First-principles data

| Compound | Space group | Case | Method | Remark | Result | measured |
|---|---|---|---|---|---|---|
| beta-HgS | - | - | PBEsol | doubtful: two programs disagree under PBEsol | mean lattice thermal conductivity at 300 K 1.667 W/(m K); mean lattice thermal conductivity at 300 K with a single isotope of each element 1.672 W/(m K) | - |
| ordered Al0.5Ga0.5N | Pmc21 | - | PET-OMat-S (machine-learned potential) | - | mean lattice thermal conductivity at 300 K 113.2 W/(m K); mean lattice thermal conductivity at 300 K with a single isotope of each element 119.4 W/(m K) | - |
| B2AsP | R3m | 2 + 2 superlattice | PBEsol | - | mean lattice thermal conductivity at 300 K 314.7 W/(m K); lattice thermal conductivity across the c axis at 300 K 397.6 W/(m K); lattice thermal conductivity along the c axis at 300 K 148.9 W/(m K); mean lattice thermal conductivity at 300 K with a single isotope of each element 338.8 W/(m K) | - |
| zinc-blende BeO | - | pressurized to 2 GPa | PET-OMat-S+D3(BJ) (machine-learned potential) | - | mean lattice thermal conductivity at 300 K 347.7 W/(m K); mean lattice thermal conductivity at 300 K with a single isotope of each element 355.2 W/(m K) | BeO (P63mc) at ambient pressure: thermal conductivity = 220 W/(m K) |